We ran r2SCAN on NiRu5 [Amm2] and found that its shear modulus μ is 165 GPa, its Young's modulus E is 422 GPa, its Poisson's ratio is 0.28, its crystal density is 11.9 g/cc, its modulus of hydrostatic compression is 318 GPa and its universal anisotropy index (5G_V/G_R + K_V/K_R − 6) is 0.15.